{"compound": "ZrMoN2", "space_group": "P-6m2", "method": "TPSS", "unit cell volume [Å³]": 51.71, "number of atoms in the cell": 4}
{"compound": "Al2LaO6Y", "space_group": "No. 155", "method": "PBEsol", "unit cell volume (hexagonal axes, Z = 3) [Å³]": 315.7}
{"compound": "ordered SrMg1.5Hg0.5", "space_group": "No. 166", "method": "r²SCAN", "volume of the unit cell (hexagonal axes, 18 atoms) [Å³]": 529.0, "volume per atom [Å³]": 29.39}
{"compound": "Au6Cu18InTe", "space_group": "No. 38", "method": "r²SCAN", "conventional cell volume [Å³]": 743.1, "number of formula units Z": 2}
{"compound": "Pt3Th2Cl14", "space_group": "C2/m", "method": "PBE", "unit-cell volume [Å³]": 1604, "number of atoms in the cell": 38}
{"compound": "As4GaIn5Sb2", "space_group": "No. 21", "method": "r²SCAN+rVV10", "unit cell volume (24 atoms) [Å³]": 700.1}
{"compound": "F8NiPd2", "space_group": "No. 12", "method": "PBEsol", "remark": "not the ground state", "volume of the conventional unit cell [Å³]": 265.3, "number of atoms in the cell": 22}
{"compound": "GaIrRuY2", "space_group": "No. 44", "method": "r²SCAN", "volume of the conventional unit cell (10 atoms) [Å³]": 200.1}
{"compound": "Bi5K4MnRb2", "space_group": "No. 59", "method": "PBE", "cell volume V (Z = 2) [Å³]": 1063, "volume per atom [Å³]": 44.31}
{"compound": "Ru2Y2Zn", "space_group": "No. 71", "method": "HSEsol", "conventional cell volume [Å³]": 192.3, "number of formula units Z": 2}
{"compound": "tellurium-I", "method": "r²SCAN+rVV10+SOC", "unit cell volume (3 atoms) [Å³]": 103.2, "volume per atom [Å³]": 34.39}
{"compound": "PdSn4", "space_group": "Ccce", "method": "vdW-DF-C09", "unit cell volume (20 atoms) [Å³]": 486.7, "volume per atom [Å³]": 24.33}
{"compound": "Ag2BeSe4Ti", "space_group": "No. 82", "method": "SevenNet-0 (machine-learned potential)", "unit-cell volume (Z = 2) [Å³]": 385.2, "volume per atom [Å³]": 24.07}
{"compound": "Ag3Hg", "space_group": "No. 221", "method": "PBEsol", "conventional cell volume [Å³]": 70.53, "number of atoms in the cell": 4}
{"compound": "A15 niobium-three-tin", "space_group": "No. 223", "method": "r²SCAN", "unit-cell volume [Å³]": 149.2, "number of atoms in the cell": 8}
{"compound": "KH", "space_group": "Fm-3m", "method": "PBEsol", "unit cell volume [Å³]": 176.0, "number of formula units Z": 4, "volume per atom [Å³]": 22.00}
{"compound": "CaCl4Ge", "space_group": "No. 12", "method": "rev-vdW-DF2", "unit cell volume (Z = 2) [Å³]": 318.1}
{"compound": "As2K2Si", "space_group": "No. 72", "method": "MACE-MPA-0+D3(BJ) (machine-learned potential)", "unit cell volume [Å³]": 571.0, "number of formula units Z": 4}
{"compound": "AlCuLaSi2", "space_group": "No. 107", "method": "rVV10", "cell volume V (Z = 2) [Å³]": 188.9}
{"compound": "Pa3Si", "space_group": "No. 194", "method": "r²SCAN", "unit-cell volume [Å³]": 174.3, "number of formula units Z": 2}
{"compound": "ordered Ta0.5Nb1.5Sn", "space_group": "No. 38", "method": "PBEsol", "volume of the conventional unit cell [Å³]": 224.2, "number of atoms in the cell": 12, "volume per atom [Å³]": 18.68}
{"compound": "Mg3SeTe2", "space_group": "No. 9", "method": "HSEsol", "volume of the unit cell (Z = 4) [Å³]": 731.0}
{"compound": "HgS3Sn2", "space_group": "No. 139", "method": "r²SCAN+rVV10", "unit cell volume [Å³]": 273.6, "number of formula units Z": 2, "volume per atom [Å³]": 22.80}
{"compound": "B2 BePd", "method": "optB86b-vdW", "volume of the conventional unit cell [Å³]": 22.37, "number of atoms in the cell": 2}
{"compound": "PtRu3", "space_group": "No. 221", "method": "AM05+SOC", "volume of the conventional unit cell [Å³]": 54.18, "number of atoms in the cell": 4}
{"compound": "CCoY", "space_group": "No. 131", "method": "r²SCAN+rVV10", "cell volume [Å³]": 90.90, "number of atoms in the cell": 6}
{"compound": "GeLa2Mg", "space_group": "No. 123", "method": "r²SCAN", "unit cell volume (4 atoms) [Å³]": 114.4}
{"compound": "cubic perovskite caesium calcium fluoride", "space_group": "No. 221", "method": "MS2", "cell volume [Å³]": 93.30, "number of atoms in the cell": 5}
{"compound": "Hf3Pd4Si4", "space_group": "No. 71", "method": "MS-PBEl", "cell volume V (22 atoms) [Å³]": 346.6}
{"compound": "CuGaInLiTe4", "space_group": "No. 82", "method": "PET-OMat-S (machine-learned potential)", "volume of the conventional unit cell (16 atoms) [Å³]": 492.0}
{"compound": "Ge3O8Zr", "space_group": "No. 71", "method": "r²SCAN", "conventional cell volume [Å³]": 247.0, "number of formula units Z": 2}
{"compound": "Nb2S2Se", "space_group": "No. 20", "method": "r²SCAN+rVV10", "cell volume V [Å³]": 764.0, "number of formula units Z": 8, "volume per atom [Å³]": 19.10}